* NbWS3Se (P3m1): rVV10 cell volume V 120.0 Å³, number of atoms in the cell 6, volume per atom 20.00 Å³
* VTiSi2 (Pmmm): SCAN unit cell volume (4 atoms) 54.75 Å³
* tetragonal K3Np4O12 (P4mm): DFT-r2SCAN unit cell volume 304.6 Å³, number of atoms in the cell 19, volume per atom 16.03 Å³
* B1 ScP: DFT-PBE unit cell volume 149.7 Å³, number of formula units Z 4, volume per atom 18.71 Å³